Sc2CuGa2 in Amm2 | PBEsol | unit-cell volume (Z = 2): 169.3 Å³
KAg₃ZrSeS₃ in R3m | LAK | unit-cell volume (hexagonal axes): 789.3 Å³ | number of formula units Z: 3
Ba2SrCu2Sc2O5Se2 in Cmmm | r2SCAN | unit-cell volume (Z = 4): 942.5 Å³
ZnHfO3 in R3c | vdW-DF2 | unit-cell volume (hexagonal axes, Z = 6): 375.5 Å³